rVV10 gives tetragonal Cu3Ge (No. 139) (remark: doubtful: it includes the strain energy of another functional's geometry) a structural energy difference relative to the Pm-3m form of 2.41 meV/atom.

PET-MAD-S 1.6 (machine-learned potential) gives cubic perovskite CsMgF3 (initial space group I4/mcm) a structural energy difference relative to the Pm-3m form of 0.00 meV/atom.